First-principles data

BaCdV2O7 (Pnma, no. 62) | r²SCAN | pressure coefficient of the band gap dE_g/dP: -6.5 meV/GPa | calculated dE_g/d ln V: 0.37 eV | calculated direct-gap volume deformation potential a_V: 0.51 eV | K: 57.0 GPa
Fe2(SeO4)3 (P21/c, no. 14) | r2SCAN+U | pressure coefficient of the band gap dE_g/dP: 11.8 meV/GPa | calculated dE_g/d ln V: -0.58 eV | d ln μ/d ln V of the magnetic moment μ: -0.02 | K: 49.2 GPa
beta-Mn2V2O7 (C2/m, no. 12) | r2SCAN+U | pressure coefficient of the band gap dE_g/dP: -101 meV/GPa | calculated dE_g/d ln V: 9.51 eV | calculated direct-gap volume deformation potential a_V: 9.72 eV | d ln μ/d ln V of the magnetic moment μ: -0.12 | K: 93.8 GPa
TlSbP2Se6 (P21) | r2SCAN+rVV10 | pressure coefficient of the band gap dE_g/dP: -178 meV/GPa | calculated dE_g/d ln V: 3.73 eV | calculated direct-gap volume deformation potential a_V: 3.63 eV | K: 20.9 GPa
Mg2CdO3 (P-3m1, no. 164) | r²SCAN | pressure coefficient of the band gap dE_g/dP: 31.9 meV/GPa | calculated dE_g/d ln V: -5.02 eV | calculated direct-gap volume deformation potential a_V: -5.23 eV | K: 157 GPa
CsYHgSe3 (Cmcm, no. 63) | r2SCAN+rVV10 | pressure coefficient of the band gap dE_g/dP: 29.9 meV/GPa | calculated dE_g/d ln V: -0.80 eV | calculated direct-gap volume deformation potential a_V: -0.80 eV | K: 26.7 GPa
MgGa2S4 (P-42m, no. 111) | r²SCAN | pressure coefficient of the band gap dE_g/dP: 84.3 meV/GPa | calculated dE_g/d ln V: -4.23 eV | calculated direct-gap volume deformation potential a_V: -3.89 eV | K: 50.2 GPa
Ba4YRu3O12 (Cm, no. 8) | r²SCAN | pressure coefficient of the band gap dE_g/dP: -2.3 meV/GPa | calculated dE_g/d ln V: 0.28 eV | calculated direct-gap volume deformation potential a_V: 0.29 eV | d ln μ/d ln V of the magnetic moment μ: 0.71 | K: 119 GPa